Calculated properties

Task: estimate the r2SCAN meta-GGA result for Sn2Zr5Si (I4/mcm).
Answer: B0 118 GPa

Q: What does r²SCAN+rVV10 give for C15H24CrN3 (R3)?
A: The B0 is 12 GPa.

Task: estimate the r²SCAN+rVV10 result for Bi4Se3S3 (Pmc21).
Answer: B0 36 GPa

Task: estimate the r2SCAN meta-GGA result for Ga3Pt2Rh3 (Immm).
Answer: B0 215 GPa

Q: What does PET-OMat-S (machine-learned potential) give for InLi6Ba2 (P-3m1)?
A: The B0 is 15 GPa.

Task: estimate the PET-OMat-S (machine-learned potential) result for ScPt6In (P4/mmm).
Answer: B0 189 GPa

Task: estimate the r2SCAN meta-GGA result for AgCoRuV (Pmmm) (remark: doubtful).
Answer: B0 168 GPa

Task: estimate the r2SCAN meta-GGA result for W3Ta (Pm-3n).
Answer: B0 280 GPa

Task: estimate the r2SCAN meta-GGA result for SnTi2S4 (C2/m).
Answer: B0 55 GPa

Task: estimate the r2SCAN meta-GGA result for Heusler SnPd2Tm.
Answer: B0 126 GPa

Task: estimate the DFT (PBEsol) result for AgMgAs (P4/nmm).
Answer: B0 77 GPa

Task: estimate the r2SCAN meta-GGA result for Hg2Ge2AsP3 (C2).
Answer: B0 71 GPa

Q: What does r2SCAN meta-GGA give for Sc2CoIr (Fm-3m)?
A: The B0 is 139 GPa.

Q: What does DFT (PBEsol) give for La2AsS (P4/mmm)?
A: The B0 is 80 GPa.

Q: What does r2SCAN meta-GGA give for Na2ZnSi3O8 (P21)?
A: The B0 is 51 GPa.

Task: estimate the r2SCAN meta-GGA result for Ga12PdLa4 (Im-3m).
Answer: B0 75 GPa